First-principles data

α-GaN, vacancy–vacancy defect pair (V_Ga–V_N) / HSE06 (remark: shallow levels aren't counted) / highest stable charge state 3 e / lowest charge at which the defect is stable -2 e
CaLa2HfO6(010) surface (P2_1/c, no. 14), 6.0 Å thick / HSE06 / ⟨d_NN⟩ 2.115 Å / extent of the slab's atomic coordinates along the surface normal 5.115 Å / separation of the closest pair of atoms 1.944 Å